Simulation summary

compound	symmetry	case	theory	calculated electronic band gap [eV]	lab value
hafnia (HfO2)	Pca21	at 2.5 GPa	DSH	6.96	HfO2 (monoclinic, P21/c) at ambient pressure: band gap = 6.0 eV (approximate)
KBeScSe3	Cmcm	-	hybrid DFT (HSE06)	2.51	-